DFT results

DFT-PBEsol predicts that V3NbN4 (space group Pmm2) has a DOS near EF (about ±0.2 eV) of 0.159 states/eV per atom.

MS-PBEl gives hexagonal BaZnSi (space group No. 194) a DOS near EF (about ±0.2 eV) of 0.238 states/eV per atom.